{"formula": "Sb2TeO8", "sg": "P21/c, No. 14", "xc": "r²SCAN+rVV10", "unit cell volume [Å³]": 249.5, "number of atoms in the cell": 22, "volume per atom [Å³]": 11.34}
{"formula": "zinc blende gallium bismuthide", "xc": "PET-OMat-S (machine-learned potential)", "unit cell volume (Z = 4) [Å³]": 271.1}
{"formula": "molybdenum cobalt nickel silicide Mo2Co2NiSi4", "sg": "P3m1, No. 156", "xc": "GGA-PBEsol", "unit cell volume (Z = 1) [Å³]": 121.0}
{"formula": "BaInO6I", "sg": "P312", "xc": "r²SCAN", "unit cell volume [Å³]": 145.6, "number of formula units Z": 1, "volume per atom [Å³]": 16.18}
{"formula": "barium bismuth oxide BaBi2O4", "sg": "C2/m, No. 12", "xc": "HSEsol", "unit cell volume (Z = 4) [Å³]": 587.4}
{"formula": "γ-Ca2SiO4", "sg": "Pnma", "xc": "r²SCAN", "unit cell volume (28 atoms) [Å³]": 383.9}
{"formula": "TaVB2", "sg": "Amm2", "xc": "r²SCAN", "unit cell volume (Z = 2) [Å³]": 81.36}
{"formula": "ullmannite-type IrSbSe", "sg": "P213, No. 198", "xc": "r²SCAN", "unit cell volume (Z = 4) [Å³]": 241.8}